Computed values

DD-RSH-CAM gives ScAl2N3 (I-4m2) (+2% uniaxial strain along [001]) a calculated band gap of 4.26 eV.
vdW-DF2 predicts that AuCu (P-6m2) has a calculated band gap of 0.00 eV.